- ZrSe2 (zirconium selenide) (space group P6_3mc, No. 186), two-dimensional structure, 2 layers thick: r2SCAN+D3(BJ) cleavage energy 0.3 J/m2
- HfZrTaSe6 (hafnium zirconium tantalum selenide) (space group R3, No. 146), two-dimensional structure, 1-layer: r2SCAN+D3(BJ) cleavage energy 0.4 J/m2
- ordered Hf0.4Zr0.6S1.4Se0.6 (space group Cm, No. 8), two-dimensional structure, 1-layer: SevenNet-0+D3(BJ) (machine-learned potential) cleavage energy 0.4 J/m2
- HgGaTeI (space group P3m1), sheet, 2 layers: rVV10 cleavage energy 0.4 J/m2
- BiAs3S6 (space group P2_1/m, No. 11), two-dimensional structure, 2 layers thick: rVV10 cleavage energy 0.6 J/m2
- ordered WS1.5Te0.5 (space group C2/m, No. 12), two-dimensional structure, 1-layer: r2SCAN+D3(BJ) cleavage energy 0.5 J/m2
- Hf2Zr2SnS10 (space group C2/m), sheet, 1 layer: r2SCAN+D3(BJ) cleavage energy 0.3 J/m2
- GeGaSbSe (space group P3m1), sheet, 1 layer: rVV10 cleavage energy 0.4 J/m2
- MoTe2 (molybdenum telluride) (space group P6_3mc, No. 186), two-dimensional structure, 3 layers thick: DFT (LDA) cleavage energy 0.2 J/m2
- RuI3 (space group R-3), sheet, 2 layers: rVV10 cleavage energy 0.4 J/m2
- BiSb3Se4Te2 (space group Cm), sheet, 1 layer: r2SCAN+D3(BJ) cleavage energy 0.3 J/m2
- Li2SeI6 (space group R-3, No. 148), two-dimensional structure, 2 layers thick: r2SCAN+D3(BJ) cleavage energy 0.2 J/m2
- ReSeTe (space group P-1, No. 2), two-dimensional structure, 2 layers thick: r2SCAN+D3(BJ) cleavage energy 0.4 J/m2
- LiSO3F (space group C2/m, No. 12), two-dimensional structure, 1-layer: rVV10 cleavage energy 0.2 J/m2
- ordered In0.5Ga0.5Se (space group C2/m, No. 12), two-dimensional structure, 1-layer: HSE06+D3 cleavage energy 0.2 J/m2
- ordered GaSe0.75S0.25 (space group C2/m, No. 12), two-dimensional structure, 2 layers thick: MACE-MPA-0+D3(BJ) (machine-learned potential) cleavage energy 0.3 J/m2
- HgBr2 (mercury bromide) (space group P-3m1, No. 164), two-dimensional structure, 1-layer: r2SCAN+D3(BJ) cleavage energy 0.2 J/m2
- ordered ScSbSe1.5Te1.5 (space group Cm, No. 8), two-dimensional structure, 3 layers thick: PET-OMAD-S+D3(BJ) (machine-learned potential) cleavage energy 0.8 J/m2
- Bi4Sb2S2Te7 (space group P1, No. 1), two-dimensional structure, 2 layers thick: PET-OMat-S+D3(BJ) (machine-learned potential) cleavage energy 0.4 J/m2
- Pt3PdS8 (space group R-3m), sheet, 2 layers: HSE06+D3 cleavage energy 0.3 J/m2
- VPtSe3Te (space group Pm, No. 6), two-dimensional structure, 1-layer: r2SCAN+D3(BJ) cleavage energy 0.4 J/m2
- Ga2Te5 (gallium telluride) (space group Cmc2_1, No. 36), two-dimensional structure, 1-layer: PET-OMat-S+D3(BJ) (machine-learned potential) cleavage energy 0.4 J/m2
- CuAsO2 (space group P-1, No. 2), two-dimensional structure, 2 layers thick: r2SCAN+D3(BJ) cleavage energy 0.4 J/m2
- Bi2In2Sb2Te9 (space group C2/m, No. 12), two-dimensional structure, 1-layer: rVV10 cleavage energy 0.4 J/m2